First-principles data

octalithium silicate [P6<sub>3</sub>cm] was studied in r2SCAN+rVV10, where its cell volume V equals 263.7 Å³ and its number of formula units Z equals 2.

GdCdGa [P63/mmc] was studied in DFT (PBEsol), where its cell volume V equals 131.7 Å³, its number of formula units Z equals 2 and its volume per atom equals 21.95 Å³.

Within r2SCAN+D3(BJ), Zr<sub>3</sub>SnO<sub>8</sub> [Pm-3m] is found to have a cell volume V of 130.8 Å³ and a number of atoms in the cell of 12.

Cs<sub>4</sub>Hf<sub>3</sub>O<sub>7</sub>(O<sub>2</sub>) [P-1] was studied in DFT (r2SCAN), where its cell volume V (32 atoms) equals 634.2 Å³.

Within r2SCAN+rVV10, ScThO<sub>3</sub> [Pnma] is found to have a cell volume V (20 atoms) of 265.4 Å³ and a volume per atom of 13.27 Å³.

Within DFT (r2SCAN), Rb2U3O8(IO3)4 [P-1] is found to have a cell volume V of 502.0 Å³ and a number of formula units Z of 1.

Within DFT-LDA, As5AlN3P3 [P3m1] (remark: doubtful: it relaxed to a cell whose proportions differ from the given one's by over 8%) is found to have a cell volume V of 220.6 Å³ and a number of formula units Z of 1.

Within PET-OMat-S+D3(BJ) (machine-learned potential), PbMg<sub>2</sub>I<sub>6</sub> [Cm] is found to have a cell volume V of 644.7 Å³ and a number of atoms in the cell of 18.

Within DFT (r2SCAN), GdP7 [P21/c] is found to have a cell volume V (32 atoms) of 621.4 Å³.

Within DFT-LDA, GeSb<sub>2</sub>S<sub>4</sub> [R-3m] is found to have a cell volume V (hexagonal axes, Z = 3) of 453.3 Å³.

Within DFT (r2SCAN), Ag<sub>2</sub>BeSiO<sub>4</sub> [I-4] is found to have a cell volume V of 177.6 Å³ and a number of atoms in the cell of 16.

BaZn [Pm-3m] was studied in DFT (PBEsol), where its cell volume V equals 63.54 Å³, its number of formula units Z equals 1 and its volume per atom equals 31.77 Å³.

SrAuBi [R3m] was studied in DFT (PBEsol), where its cell volume V (hexagonal axes) equals 532.4 Å³ and its number of atoms in the cell equals 18.

Si2ON2 [Cmc21] was studied in r2SCAN+rVV10, where its cell volume V equals 235.6 Å³, its number of atoms in the cell equals 20 and its volume per atom equals 11.78 Å³.

Within hybrid DFT (HSE06), Ca<sub>7</sub>PbO<sub>4</sub>Po<sub>4</sub> [I-42m] is found to have a cell volume V of 787.8 Å³ and a number of formula units Z of 2.

Within PET-OMat-S (machine-learned potential), CsRbPdHgI<sub>6</sub> [I-4m2] is found to have a cell volume V of 881.7 Å³, a number of atoms in the cell of 20 and a volume per atom of 44.08 Å³.